First-principles data

wurtzite-derived Mg₂SbN₃
functional: r2SCAN+rVV10
D_calc: 4.38 g/cm^3
E_compound − E_competing phases: 28 meV/atom
cohesive energy: 4.05 eV per atom

monoclinic RuAsTe in No. 14
functional: r²SCAN
D_calc: 8.43 g/cm^3
E_compound − E_competing phases: -50 meV/atom
cohesive energy: 4.29 eV per atom
experiment: density 8.58 g/cm³ (arsenopyrite type, 298 K, X-ray density)

Hf3Sc2Zn in P4/mmm
functional: r²SCAN
D_calc: 8.940 g/cm^3
avg. NN distance rNN: 3.023 Å
lattice parameter along the a axis: 3.157 Å
c lattice constant: 12.88 Å
mean bond length between the Hf site and its 12 nearest neighbours: 3.119 Å

AlOF in Pnma
functional: r²SCAN
D_calc: 3.33 g/cm^3
E_compound − E_competing phases: 35 meV/atom
cohesive energy: 5.96 eV per atom

rhombohedral Sc₈HfN₆ in No. 148
functional: r2SCAN+rVV10
D_calc: 4.92 g/cm^3
E_compound − E_competing phases: 28 meV/atom
cohesive energy: 6.41 eV per atom
electronic DOS g(EF): 0.33 per eV per atom

tetragonal Sn₂GeO₄ in No. 135
functional: r2SCAN+rVV10
D_calc: 6.12 g/cm^3
E_compound − E_competing phases: 68 meV/atom
cohesive energy: 4.80 eV per atom

orthorhombic Y₈AsPS₄ in No. 38
functional: r²SCAN
D_calc: 4.828 g/cm^3
avg. NN distance rNN: 2.702 Å
lattice parameter along the a axis: 13.15 Å
lattice constant b: 3.890 Å
c lattice constant: 12.72 Å
average distance from the Y site to its first coordination shell: 2.814 Å

monoclinic Ca₃Mg₂Al₄Si₄P₂ in No. 12
functional: r²SCAN
D_calc: 2.34 g/cm^3
E_compound − E_competing phases: 41 meV/atom
cohesive energy: 3.88 eV per atom

rhombohedral NiInGe in No. 160
functional: r²SCAN
D_calc: 8.19 g/cm^3
E_compound − E_competing phases: 106 meV/atom
cohesive energy: 3.73 eV per atom
electronic DOS g(EF): 0.33 per eV per atom

rhombohedral WO₃ in No. 167
functional: r²SCAN
D_calc: 7.37 g/cm^3
E_compound − E_competing phases: 40 meV/atom
cohesive energy: 6.40 eV per atom
experiment: WO3 (P21/c): density 7.16 g/cm³ (specific gravity), cohesive energy 2439.8 kJ/mol (enthalpy of atomisation at 298.15 K)

tetragonal ordered FeGe₀.₅Si₀.₅ in No. 123
functional: r2SCAN+rVV10
D_calc: 8.14 g/cm^3
E_compound − E_competing phases: 203 meV/atom
cohesive energy: 4.67 eV per atom
electronic DOS g(EF): 0.10 per eV per atom

LiZrPtGa in F-43m
functional: r²SCAN
D_calc: 9.607 g/cm^3
avg. NN distance rNN: 2.731 Å
lattice parameter along the a axis: 6.308 Å
mean bond length between the Ga site and its 8 nearest neighbours: 2.731 Å

Ca3As2 in Fddd, no spin
functional: r2SCAN+rVV10
D_calc: 2.64 g/cm^3
cohesive energy: 3.76 eV per atom
experiment: Ca3As2 (phase not stated): density 3.031 g/cm³ (298 K)

a-Ga–Ge–Te–Se (25 at.% Ga, 28 at.% Ge, 14 at.% Te and 33 at.% Se)
functional: r2SCAN+rVV10
remark: a learned potential made the glass
material density: 5.041 g/cm^3
E-modulus: 40.124 GPa
average coordination number Z: 3.267
mean bond length ⟨d⟩: 2.523 Å
formation energy E_f: -0.260 eV per atom

rhombohedral In₃Sn₄O₁₂ in No. 146
functional: r²SCAN
D_calc: 7.17 g/cm^3
E_compound − E_competing phases: 82 meV/atom
cohesive energy: 4.62 eV per atom
electronic DOS g(EF): 0.06 per eV per atom

a-TaTiOx (Ta:Ti = 88:12)
functional: r2SCAN+rVV10
remark: a learned potential made the glass
material density: 7.326 g/cm^3
E-modulus: 101 GPa
average coordination number of the cations: 5.68
mean bond length ⟨d⟩: 1.959 Å
formation energy E_f: -3.05 eV per atom